Crystal  Symmetry  System  Theory  Remark  Result
MgRh2IrB  P4/mmm  -  DFT (r2SCAN)  -  plasma frequency ωp 4.53 eV; root-mean-square Fermi velocity 4.64 ×10⁵ m/s; product of electrical resistivity ρ and carrier mean free path λ 11.4 ×10⁻¹⁶ Ω m²; minimum plasma frequency 4.52 eV; highest plasma frequency ωp in any direction 4.53 eV; ρ0λ along the best axis 11.4 ×10⁻¹⁶ Ω m²
Hf6SnBi2  P-62m  +3% uniaxial strain along [0001]  DFT (r2SCAN)  -  mean lateral strain ε_lat -0.821 %
CrP2S6  R3  at 600 K  r²SCAN+rVV10  -  median phonon group velocity (heat-carrying modes, κ_max direction) 2.5 km/s; κ-weighted median phonon lifetime for transport along the most conductive direction 6.9 ps
H5NCl2  Imm2  at 2 GPa  r²SCAN+D3(BJ)  -  frequency of the lowest Γ-point optical mode (negative values denote imaginary frequencies) 111.4 1/cm
Co2Pd6Ni  Fmmm  (100) surface, 5.7 Å film  DFT (PBEsol)  -  workfunction 4.96 eV
YbAu  Pm-3m  -  DFT (r2SCAN)  -  mean Bader charge on ytterbium atoms 1.40 e; mean Bader charge on gold atoms -1.40 e
SrAg2SnS4  I222  -  DFT (r2SCAN)  -  EFG Vzz (Sn) 0.56 ×10²¹ V/m²; EFG asymmetry parameter η at the Sn site 0.10; EFG Vzz (S) 11.2 ×10²¹ V/m²; EFG asymmetry parameter η at the S site 0.64; modulus of the sulfur nuclear quadrupole coupling e²Qq/h 18.8 MHz; maximum sulfur nuclear quadrupole resonance (NQR) frequency 10.0 MHz
Pm-3m ScPt(110) on F-43m GaP(110)  -  -  r²SCAN+rVV10  this method failed a lab check: work of separation  work of separation per unit area 1.77 J/m²